Simulation summary

PbBi6O12 (R-3, No. 148) by r2SCAN => volume 15.5 Å³ per atom
PbSb2O6-type calcium metaantimonate, T/K = 300 by r2SCAN => median free path (heat carriers) 45 nm, median speed (heat carriers) 3.0 km/s, median lifetime (heat carriers) 14 ps
RbBe2F5 (C2, No. 5), +4.5% [010]/[100] shear strain by r2SCAN => lowest optical phonon at the zone centre (negative if imaginary) 56.91 cm⁻¹, mean electronic relative permittivity 1.841, long-wavelength refractive index (mean over directions) 1.357; vs measured: unstrained RbBe2F5 (phase not stated): refractive index = 1.332 (mean index)
P63/mmc WS2(0001) on Fm-3m PbSe(111) by r2SCAN+rVV10 with HSE06 band edges => valence offset (film less substrate) -1.08 eV
La6CoIn (C2/m) by r2SCAN => field gradient Vzz (Co) 9.49 ×10²¹ V/m², field gradient's asymmetry (Co) 0.29, quadrupole coupling size (Co) 96.3 MHz, highest NQR line (Co) 20.5 MHz, field gradient Vzz (In) 2.16 ×10²¹ V/m², field gradient's asymmetry (In) 0.44
Ba3Y2Cu2PtO10 (C2/m) by HSE06 => theoretical least direct gap 3.55 eV, theoretical band gap with spin-orbit coupling 3.45 eV
ScRhAu2 (P4/mmm) by PBEsol => density of states within about 0.2 eV of the Fermi level 0.167 states/eV per atom, shear modulus (Hill average) 69.93 GPa, Young's modulus (Hill average) 185.3 GPa, elastic constant C11 259.4 GPa, elastic constant C12 130.8 GPa, elastic constant C13 140.4 GPa
LaY2ScBi4 (P2/m, No. 10) by r2SCAN+rVV10 => mean Bader charge (La) 1.52 e, mean Bader charge (Y) 1.69 e, mean Bader charge (Sc) 1.58 e, mean Bader charge (Bi) -1.62 e
MgMo3S4 (P-1, No. 2), hole transport by r2SCAN + spin-orbit coupling (remark: The undoped crystal's own electrons and holes change the coefficient by 10 μV/K or more up to 10¹⁸ per cm³ at 900 K, and the second set's often at heavier doping and lower temperature too. Those values hang on the gap, and on giving electrons and holes the same relaxation time. r2SCAN usually makes a gap too narrow. HSE06 gives these bands a gap of 1.89 eV) => Seebeck coefficient at 600 K (doping 1e+18 per cm³) 738 μV/K, Seebeck coefficient at 600 K (doping 1e+19 per cm³) 540 μV/K, Seebeck coefficient at 600 K (doping 1e+20 per cm³) 343 μV/K, Seebeck coefficient at 600 K (doping 1e+21 per cm³) 152 μV/K
Rb2Mn(SeO4)2·6H2O (P21/c, No. 14) by r2SCAN+U => mean Bader basin volume (Rb) 27.6 Å³, mean Bader basin volume (Mn) 10.3 Å³, mean Bader basin volume (H) 1.7 Å³, mean Bader basin volume (Se) 8.7 Å³, mean Bader basin volume (O) 18.5 Å³
Pt2Ge2TeSe (P21), -2% uniaxial strain along [010] by PBEsol (remark: doubtful: the gap is so narrow that the bands may be inverted) => electron effective mass 0.26 electron masses
LaAg3Si2 (Cmmm, No. 65) by PBEsol (remark: without LO-TO splitting) => highest zone-center phonon 282 cm⁻¹